PBEsol predicts that MgNi2Ga [P4/mmm] has a unit cell volume of 50.02 Å³ and a number of atoms in the cell of 4.
OFR2 gives TaNb₃N₄O₄ [C2] a unit cell volume of 313.9 Å³ and a number of formula units Z of 2.
rev-vdW-DF2 gives tetradymite-type Bi2SeTe2 [R-3m] a unit cell volume (hexagonal axes) of 491.3 Å³ and a number of formula units Z of 3.
PET-OMat-S (machine-learned potential) predicts that ZrCo₄P₂ [P4₂/mnm] has a unit cell volume of 167.8 Å³, a number of formula units Z of 2 and a volume per atom of 11.98 Å³.
r2SCAN+rVV10 gives W₂TiMoTe₈ [P3m1] a unit cell volume (12 atoms) of 316.2 Å³.
r2SCAN+U gives bracewellite (chromium oxide hydroxide) a unit cell volume of 130.7 Å³ and a number of atoms in the cell of 16.
PBEsol gives La2Ir4GaPb3 [P-4m2] a unit cell volume of 218.3 Å³ and a number of atoms in the cell of 10.
r2SCAN gives Sc₃Rh₅Pd₂P₂ [I4/mmm] a unit cell volume (Z = 2) of 374.6 Å³.
r2SCAN gives Ag₁₃In₃ [Amm2] a unit cell volume (32 atoms) of 580.2 Å³ and a volume per atom of 18.13 Å³.
r2SCAN+U gives Zn₆FeGaO₉ [P6₃/mmc] a unit cell volume of 387.9 Å³, a number of formula units Z of 2 and a volume per atom of 11.41 Å³.
r2SCAN gives YNi₆P₄ [P-6m2] a unit cell volume of 134.1 Å³, a number of formula units Z of 1 and a volume per atom of 12.20 Å³.
r2SCAN gives La₂NiSiS₆ [P4/mmm] a unit cell volume (Z = 1) of 192.4 Å³.